Simulation summary

CaSiGe [R3m] by PET-OMat-S (machine-learned potential) → unit-cell volume (hexagonal axes) 211.4 Å³, number of atoms in the cell 9, volume per atom 23.49 Å³
monoclinic ZrO₂ by rigid-ion Morse (force field) → unit-cell volume 141.6 Å³, number of atoms in the cell 12
zinc blende ZnS by GGA-PBE → volume of the unit cell (Z = 4) 161.4 Å³, volume per atom 20.18 Å³
beta-In2Se3 [R-3m] by LDA → cell volume V (hexagonal axes, 15 atoms) 360.5 Å³
CrRh₄IrGa₂ [P4/mmm] by r²SCAN → unit cell volume (8 atoms) 109.4 Å³
TiNiAu₂ [Pmmn] by r²SCAN → unit cell volume (Z = 2) 120.6 Å³, volume per atom 15.07 Å³
Cs₂KInCl₅ [Cmc2₁] by r²SCAN+rVV10 → volume of the conventional unit cell (36 atoms) 1179 Å³
As₂O₂Te [I4/mmm] by GGA-PBEsol → volume of the unit cell (10 atoms) 154.5 Å³
zinc-blende BeS [F-43m] by r²SCAN → unit cell volume (Z = 4) 115.4 Å³
Nb5Ga13 [Cmmm] by r²SCAN → unit cell volume 572.0 Å³, number of atoms in the cell 36
CuRhAl₄ [Cmmm] by PET-OMat-S (machine-learned potential) → unit cell volume (Z = 2) 173.4 Å³
NiV [Pm3̄m] by HSEsol → unit-cell volume (Z = 1) 24.40 Å³